Within r²SCAN with HSE06 band edges, a film of YSn3 on InAs(001) (remark: this method failed its lab check) is found to have a barrier height Φ_Bn of -0.66 eV and a barrier height Φ_Bp of 0.91 eV.
Within r²SCAN with HSE06 band edges, a film of YB12 on 6H-SiC(0001) (remark: this method failed its lab check) is found to have a barrier height Φ_Bn of 2.22 eV and a barrier height Φ_Bp of 0.69 eV.
a W(110) (Im-3m)/Cu2SiSe3(010) (Cc) stack, lattice match 2 was studied in r²SCAN+rVV10 with HSE06 band edges (remark: this method failed a lab check: a barrier's change between two metals on one substrate), where its barrier height Φ_Bn equals 0.450 eV and its barrier height Φ_Bp equals 0.963 eV.
Within r²SCAN+rVV10 with HSE06 band edges, the Re(0001)/ZrS2 monolayer contact (remark: this method failed a lab check: a barrier's change between two contacts, against spectra) is found to have a barrier height Φ_Bn of 0.429 eV and a barrier height Φ_Bp of 1.56 eV.
Within r²SCAN with HSE06 band edges, a film of Ru2Si on Cd2SeTe(110) (remark: this method failed a lab check: a barrier's change between two contacts on one III–V crystal; this method failed a lab check: a barrier's change between two nitrides or other such compounds on Si or Ge) is found to have a barrier height Φ_Bn of -0.0578 eV and a barrier height Φ_Bp of 1.15 eV.
a Sb2Te(0001) (P-3m1)/InGaO3(0001) (P6_3/mmc) stack was studied in r²SCAN+rVV10 with HSE06 band edges (remark: this method failed a lab check: a barrier's change between two metals on one substrate), where its barrier height Φ_Bn equals 0.09 eV and its barrier height Φ_Bp equals 3.20 eV.
Within r²SCAN with hybrid band edges, amorphous Si0.7Al0.3O1.85 on monolayer MoTe2 (remark: a learned potential made the glass; this method failed its lab check) is found to have an electron tunneling barrier of 2.535 eV and a hole tunneling barrier of 5.03 eV.
the ThO2(111) (fluorite structure)/Cr(110) interface was studied in r²SCAN+rVV10 with HSE06 band edges, where its barrier height Φ_Bn equals 1.74 eV.